DFT results

DFT (r2SCAN) gives SrLa₂Pt (space group R3m) a density of 5.73 g/cm³.
r²SCAN+rVV10 gives MgPdInSb₃ (space group P2₁) a density of 6.75 g/cm³, an energy above competing phases of 167 meV/atom, a cohesive energy of 3.11 eV/atom and a states at Fermi level of 0.29 per eV per atom.
DFT (r2SCAN) gives ScZrHgB3 (space group P-3m1) a density of 7.81 g/cm³, an energy above competing phases of 38 meV/atom, a cohesive energy of 5.61 eV/atom and a states at Fermi level of 0.43 per eV per atom.
r²SCAN+rVV10 predicts that a-Ge₃₆Te₃₁Ag₂₅S₈ (remark: a learned potential made the glass) has a density of 6.223 g/cm³, a Young's modulus of 38.429 GPa, a mean coordination of 4.283, a mean bond length of 2.719 Å and a formation energy of 0.032 eV/atom.
DFT (r2SCAN) gives Mg₂BeO₃ (space group P6̄2m) a density of 3.19 g/cm³, an energy above competing phases of 283 meV/atom and a cohesive energy of 5.32 eV/atom.
r²SCAN+rVV10 gives CdInSbTe (space group Pca21) a density of 5.71 g/cm³, an energy above competing phases of 22 meV/atom and a cohesive energy of 2.66 eV/atom.
r²SCAN+rVV10 gives amorphous Ge32As13Te55 (remark: a learned potential made the glass) a density of 5.369 g/cm³, a Young's modulus of 23.787 GPa, a mean coordination of 2.776, a mean bond length of 2.642 Å and a formation energy of 0.064 eV/atom.
DFT (r2SCAN) gives In₂GeSe (space group I4̄2d) a density of 5.34 g/cm³ and a cohesive energy of 3.14 eV/atom.
As measured, Ag5SbS4 (Cmc21) has a density of 6.25 g/cm³ (stephanite, specific gravity of mineral). r²SCAN+rVV10 predicts that stephanite (Ag₅SbS₄) has a density of 6.38 g/cm³, an energy above competing phases of 6 meV/atom and a cohesive energy of 3.27 eV/atom.
r²SCAN+rVV10 gives a-Se₇₂Sb₂₁In₇ a density of 5.004 g/cm³, a mean bond length of 2.605 Å and a formation energy of -0.159 eV/atom.
DFT (r2SCAN) gives K3GaO3 (space group C2/m) a density of 3.15 g/cm³, an energy above competing phases of -34 meV/atom and a cohesive energy of 3.76 eV/atom.
DFT (r2SCAN) predicts that Ca₂Au₉Zn₃ (space group C222) has a density of 13.1 g/cm³.